We ran r²SCAN with HSE06 band edges on a N-for-Si substitution in orthorhombic Ru2Si3 (site 8d at 0.13 0.4 0.4, in the growth that favours it most) (remark: further charges may be stable) and found that its formation energy with Fermi level in mid gap is 5.00 eV.
We ran r²SCAN+D3(BJ) on In2GaSe2S (P3m1) and found that its hole mass (harmonic mean over directions) is 0.294 m_e.